DFT results

| compound | symmetry | theory | net magnetic moment [μB per atom] |
|---|---|---|---|
| TlWO3 | Pm-3m | r2SCAN | 0.0 |
| MnPd2Zn | I4/mmm, tetragonal | PBE | 0.0 |
| KAgCl2 | Pmn21, orthorhombic | r2SCAN+rVV10 | 0.0 |
| BaSrSbH | Cmcm, orthorhombic | HSE06 | 0.0 |
| MnAlF5 | Cmcm | PBE | 0.0 |
| Rb2ThO3 | C2/m, monoclinic | PBE | 0.0 |
| CsSn(CO3)F | P-6m2, hexagonal | r2SCAN | 0.0 |
| Os2SbAsTe2 | P-1, triclinic | r2SCAN | 0.0 |
| CdCl2 | R-3m, rhombohedral | HSE06+D3 | 0.0 |
| K3FeTe2O9 | R-3m, rhombohedral | r2SCAN | 0.0 |
| NbSCl | P63mc, hexagonal | vdW-DF-cx | 0.0 |
| MnSbSe2Br | Pnma, orthorhombic | r2SCAN+rVV10 | 0.0 |
| BaGaPbH | P3m1, trigonal | PBE | 0.0 |
| Rb2NaYbF6 | Fm-3m | HSE06 | 0.1 |
| ScNb3S5 | P3m1, trigonal | r2SCAN | 0.0 |
| RuPo2 | P31m, trigonal | r2SCAN+rVV10 | 0.0 |